Simulation summary

r2SCAN+rVV10 gives P63/mmc SrAgP(10-10) on P4mm PbTiO3(210) a d<sub>min</sub> (film–substrate) of 2.42 Å and a potential step due to the interface dipole of 0.11 eV.

r2SCAN+rVV10 gives rhombohedral Ni<sub>3</sub>Se<sub>2</sub>(10-11) deposited on cubic AlAs(110) a d<sub>min</sub> (film–substrate) of 2.34 Å and a potential step due to the interface dipole of 0.23 eV.

r2SCAN+rVV10 gives β-WP<sub>2</sub>(010) deposited on cubic GaSb(100) a d<sub>min</sub> (film–substrate) of 2.34 Å and a potential step due to the interface dipole of 0.627 eV.

r2SCAN+rVV10 predicts that tetragonal TaAs(001) deposited on cubic TiC(100) has a d<sub>min</sub> (film–substrate) of 2.13 Å and a CPD of -0.146 eV.

r2SCAN+rVV10 gives cubic Cu<sub>3</sub>TaS<sub>4</sub>(100) deposited on kesterite Cu<sub>2</sub>ZnSnS<sub>4</sub>(001) a d<sub>min</sub> (film–substrate) of 2.26 Å.

r2SCAN+rVV10 predicts that cubic TiRu(110) deposited on monoclinic ScNbO<sub>4</sub>(110) has a d<sub>min</sub> (film–substrate) of 1.97 Å and a potential step due to the interface dipole of 1.02 eV.

r2SCAN+rVV10 predicts that rutile RuO<sub>2</sub>(101) deposited on tetragonal SrWO<sub>4</sub>(101) has a d<sub>min</sub> (film–substrate) of 2.32 Å and a potential step due to the interface dipole of 1.73 eV.

r2SCAN+rVV10 gives tetragonal HfSiS(001) deposited on trigonal Rb<sub>2</sub>PtC<sub>2</sub>(10-10) a d<sub>min</sub> (film–substrate) of 3.22 Å and a potential step due to the interface dipole of 2.87 eV.

r2SCAN+rVV10 predicts that Pm-3m ScAl3(100) on F-43m AlSb(110), fit 2 has a d<sub>min</sub> (film–substrate) of 2.62 Å and a potential step due to the interface dipole of -0.672 eV.

r2SCAN+rVV10 predicts that Fm-3m Ir(100) on P-4m2 InGaP2(112) [zincblende (110)] has a d<sub>min</sub> (film–substrate) of 2.27 Å and a potential step due to the interface dipole of 1.44 eV.

r2SCAN+rVV10 gives bcc Nb(110) deposited on monoclinic Cu<sub>2</sub>SiSe<sub>3</sub>(010) a d<sub>min</sub> (film–substrate) of 2.48 Å and a potential step due to the interface dipole of -0.06 eV.

r2SCAN+rVV10 predicts that tetragonal MoSi<sub>2</sub>(101) deposited on monoclinic SrBi<sub>2</sub>O<sub>4</sub>(100) has a d<sub>min</sub> (film–substrate) of 1.70 Å and a potential step due to the interface dipole of 2.35 eV.